Simulation summary

| formula | space group | system | functional | remark | result |
|---|---|---|---|---|---|
| wurtzite GaN | P63mc | Cd on Ga's site next to interstitial Be | HSE | - | net spin moment (charge +1) 0 μB |
| HfZrO4 | Pc | complex formed by a La substitutional on Hf and a C substitutional on O, atomically ordered alloy | HSE | the host may rearrange around C_O–La_Hf(+5); C_O–La_Hf(+5) may not be converged | net spin moment (charge +5) 0 μB |
| InGaZnO4 | P2/m | complex formed by an Al substitutional on Zn and an Al substitutional on Zn, atomically ordered alloy | HSE | - | net spin moment (charge +2) 0 μB |
| zircon-type HfSiO4 | - | complex formed by a missing Si atom and a P substitutional on Si | HSE | P_Si–v_Si(-3) may not be converged; P_Si–v_Si can rearrange into a lower defect | net spin moment (charge -3) 0 μB |